{"formula": "SrMg(CO3)2", "sg": "R-3", "xc": "r2SCAN", "me* (DOS) [mₑ]": 1.6, "electron effective density of states (Nc) at room temperature [cm⁻³]": 5e+19, "ΔE to next CB [eV]": 0.13, "effective mass of holes [mₑ]": 6.7, "hole DOS mass mdh [mₑ]": 14, "NV (300 K) [cm⁻³]": 1.3e+21}
{"formula": "Fe7Ni", "sg": "Pmmm", "xc": "r2SCAN", "aggregate compressional wave velocity VP [km/s]": 5.809, "S-wave velocity of the polycrystalline material [km/s]": 2.897, "θD^el [K]": 427.1}
{"formula": "LiIrS2", "sg": "P-3m1", "xc": "PBEsol", "minimum optical phonon frequency ω_min at the Γ point (imaginary modes negative) [cm^-1]": 174.2, "Tr(κL)/3 at room temperature [W/mK]": 14.77, "κ_lat ⊥ c at room temperature [W/mK]": 21.09, "lattice thermal conductivity κL along c at room temperature [W/mK]": 2.131, "average κL at room temperature (isotopically pure) [W/mK]": 14.90}
{"formula": "La5GaSe8", "sg": "I-4", "xc": "r²SCAN + spin-orbit coupling", "r2SCAN band gap with spin-orbit coupling [eV]": 1.36}
{"formula": "LiMo2O4", "sg": "Imm2", "xc": "HSE06", "largest site-resolved magnetic moment [μB]": 0.69, "net magnetization [T]": 0.16, "energy by which FM order is favored over the best competing order [meV per magnetic atom]": 2}
{"formula": "HfZrTiNi2Pd2As4", "sg": "Pm", "xc": "r2SCAN", "ρλ figure of merit along the worst transport axis [×10⁻¹⁶ Ω m²]": 170}
{"formula": "Co7(TeO3)4Br6", "sg": "C2/c", "xc": "r²SCAN+U", "hull distance [meV per atom]": 0.0, "ρ_calc [g/cm³]": 4.87, "energy of formation including the spin-orbit interaction [eV per atom]": -1.094}
{"formula": "Ni4Au2Si7", "sg": "C2/m", "xc": "LDA", "electronic DOS in a window of about ±0.4 eV centered on the Fermi energy [states/eV per atom]": 0.202}
{"formula": "Pd2PtCu5", "sg": "I4/mmm", "xc": "r2SCAN", "bare Drude plasma energy [eV]": 5.74, "minimum Drude plasma frequency over polarization directions [eV]": 5.62, "−ε1/ε2 at 633 nm": 0.65, "solar absorptance αs (opaque) [%]": 33, "fraction of daylight transmitted by a 10-nm-thick film [%]": 27, "energy width ΔE of the hyperbolic window [eV]": 0.00}
{"formula": "CrSnSbO6", "sg": "P42nm", "case": "temp. 300 K", "xc": "r²SCAN+U", "wavenumber below which modes carry 50% of the heat in a polycrystal with 100 nm grains [cm^-1]": 120, "wavenumber below which modes carry 90% of the heat in a polycrystal with 100 nm grains [cm^-1]": 270}
{"formula": "Ti2Mo5", "sg": "R-3m", "xc": "r2SCAN", "elastic stiffness constant C11 [GPa]": 307, "elastic stiffness constant C12 [GPa]": 174, "elastic stiffness constant C13 [GPa]": 176, "elastic stiffness constant C33 [GPa]": 315, "elastic stiffness constant C44 [GPa]": 96.8, "elastic stiffness constant C14 [GPa]": -29.2}
{"formula": "MgHg2S3", "sg": "Cmc21", "xc": "r²SCAN+rVV10", "me* (DOS) [mₑ]": 0.15, "electron effective density of states (Nc) at room temperature [cm⁻³]": 1.5e+18, "ΔE to next CB [eV]": 1.34, "effective mass of holes [mₑ]": 1.2, "hole DOS mass mdh [mₑ]": 1.8, "NV (300 K) [cm⁻³]": 5.9e+19}
{"formula": "cubic TaN(100)/YB2(10-11) stack", "xc": "r²SCAN+rVV10", "interfacial work of separation [J/m2]": 2.53, "shortest nearest-neighbour distance across the interface [Å]": 2.10, "contact potential difference [eV]": -0.180}
{"formula": "ordered Mg0.25Zn0.75S", "sg": "P3m1", "xc": "PBEsol", "minimum optical phonon frequency ω_min at the Γ point (imaginary modes negative) [cm^-1]": 48.80, "average electronic part of the relative permittivity": 5.518, "zero-frequency electronic refractive index (directional average)": 2.349, "ne − no": -0.019}
{"formula": "Zr4TiTaN6", "sg": "Amm2", "case": "ε_biax = -1% in the (100) plane", "xc": "r2SCAN", "electronic DOS in a window of about ±0.4 eV centered on the Fermi energy [states/eV per atom]": 0.333, "energy relative to the unstrained structure [meV per atom]": 4.603, "⟨σ∥⟩ (tension positive) [GPa]": -6.242}
{"formula": "sulvanite-type copper vanadium telluride", "sg": "P-43m", "xc": "r²SCAN+rVV10", "hull distance [meV per atom]": 0.0, "energy of cohesion [eV per atom]": 3.69, "ρ_calc [g/cm³]": 6.25, "energy of formation including the spin-orbit interaction [eV per atom]": -0.269}
{"formula": "Ni3RhPd", "sg": "P-1", "xc": "r2SCAN", "elastic stiffness constant C45 [GPa]": -20.8, "elastic stiffness constant C46 [GPa]": -13.9, "elastic stiffness constant C56 [GPa]": 3.3}
{"formula": "Mg3Al2S6", "sg": "R3", "xc": "r²SCAN+rVV10 with the gap of HSE06, with independent particles", "largest principal refractive index in the long-wavelength limit": 2.04, "E0 (Wemple-DiDomenico model) [eV]": 7.7}
{"formula": "ScHfAu4Si2", "sg": "Amm2", "xc": "r²SCAN+rVV10", "atomic volume [Å^3/atom]": 17.2}
{"formula": "In3AlGa2P3Sb3", "sg": "P31c", "xc": "PET-MAD-S 1.6 (machine-learned potential)", "atomic volume [Å^3/atom]": 27.3}
{"formula": "SmSnO", "sg": "P4/nmm", "case": "keeping the LuSnO lattice", "xc": "r2SCAN", "electronic DOS in a window of about ±0.2 eV centered on the Fermi energy [states/eV per atom]": 1.027, "spin polarization around the Fermi energy [%]": 70.77, "largest single-site spin moment (m_max) [μB]": 5.012}
{"formula": "CuGeSbTe", "sg": "P3m1", "xc": "r²SCAN+rVV10", "shear modulus [GPa]": 22, "elastic modulus (E) [GPa]": 59}
{"formula": "SrSc4Ni5", "sg": "P4/mmm", "xc": "r2SCAN", "interband imaginary permittivity ε″ at 0.5 eV": 57, "interband imaginary permittivity ε″ at 0.75 eV": 53, "interband imaginary permittivity ε″ at 1 eV": 30, "interband imaginary permittivity ε″ at 1.25 eV": 14, "interband imaginary permittivity ε″ at 1.5 eV": 11, "interband imaginary permittivity ε″ at 2 eV": 8.1}
{"formula": "Mn5In3O12", "sg": "P1", "xc": "r²SCAN+U", "Mn 3d orbital occupancy per atom": 4.9, "occupied Mn 3d band center relative to the Fermi level [eV]": -4.36, "In 5s orbital occupancy per atom": 0.6, "occupied In 5s band center relative to the Fermi level [eV]": -6.61, "In 5p orbital occupancy per atom": 0.7, "occupied In 5p band center relative to the Fermi level [eV]": -5.14}
{"formula": "Sn4SbSeS2", "sg": "P2/m", "xc": "r²SCAN+rVV10", "calculated band-gap energy (incl. SOC) [eV]": 0.00}
{"formula": "Ba3TiO5", "sg": "I4/mcm", "xc": "r2SCAN", "remark": "has imaginary modes", "maximum imaginary frequency in the phonon spectrum (given as negative) [cm^-1]": -94, "phonon cut-off frequency ν_max [cm^-1]": 799, "zone-center wavenumber νLO of the highest longitudinal mode [cm^-1]": 798}
{"formula": "MgHgSi2P4", "sg": "I-4", "case": "interstitial C", "xc": "r²SCAN, against HSE06's band edges", "EC − ED [eV]": 1.31, "acceptor ionisation energy (EA − EV) [eV]": 1.61, "depth ΔE of the deepest defect level from the closer of Ec and Ev [eV]": 0.89}
{"formula": "ZrNiAuAl", "sg": "P63mc", "xc": "r2SCAN", "ωp [eV]": 3.03, "square root of the mean-square Fermi velocity [×10⁵ m/s]": 3.51, "interconnect figure of merit ρλ [×10⁻¹⁶ Ω m²]": 21.7, "ωp,min [eV]": 2.28, "largest principal plasma frequency [eV]": 3.34, "product of resistivity and electron mean free path along the most favourable axis [×10⁻¹⁶ Ω m²]": 19.0}
{"formula": "WRu3", "sg": "P-6m2", "xc": "r²SCAN, intrinsic part, bands filled at 300 K", "r2SCAN spin Hall conductivity with spin polarization parallel to the spin current [ħ/e S/cm]": 296, "spin Hall conductivity (r2SCAN) [ħ/e S/cm]": 176}
{"formula": "BN", "case": "V migration by the interstitial mechanism, zinc-blende, charge +2, unpaired electrons: 3", "xc": "HSE06", "remark": "If the spin changes on the way, to 1 unpaired electrons, the barrier in r2SCAN could be as low as 1.42 eV; If the spin changes on the way, to 1 unpaired electrons, the barrier in HSE06 could be as low as 1.44 eV; this method missed its lab check", "activation energy for 3D migration [eV]": 2.03}
{"formula": "Ti4MnAl3", "sg": "P4/mmm", "xc": "r2SCAN", "DOS at EF [per eV per atom]": 0.76}
{"formula": "MgZn2TeO6", "sg": "C2/c", "xc": "r2SCAN", "mh* (19° from a*) [mₑ]": 1.9, "hole effective mass mh* at 19° from [001] [mₑ]": 6.5, "effective mass of holes in the b direction [mₑ]": 16}